{"compound": "amorphous Co55Fe25B10Ti10 alloy", "method": "r2SCAN", "remark": "a learned potential made the glass", "harmonic specific heat at 100 K [J g⁻¹ K⁻¹]": 0.239, "harmonic specific heat at 150 K [J g⁻¹ K⁻¹]": 0.329, "harmonic specific heat at 200 K [J g⁻¹ K⁻¹]": 0.379, "harmonic specific heat at 250 K [J g⁻¹ K⁻¹]": 0.409, "harmonic specific heat at 300 K [J g⁻¹ K⁻¹]": 0.427, "harmonic specific heat at 400 K [J g⁻¹ K⁻¹]": 0.447}
{"compound": "a-Sb23Ge7S50Se20", "method": "r2SCAN+rVV10", "remark": "a learned potential made the glass", "harmonic specific heat at 100 K [J g⁻¹ K⁻¹]": 0.238, "harmonic specific heat at 150 K [J g⁻¹ K⁻¹]": 0.293, "harmonic specific heat at 200 K [J g⁻¹ K⁻¹]": 0.324, "harmonic specific heat at 250 K [J g⁻¹ K⁻¹]": 0.343, "harmonic specific heat at 300 K [J g⁻¹ K⁻¹]": 0.354, "harmonic specific heat at 400 K [J g⁻¹ K⁻¹]": 0.366}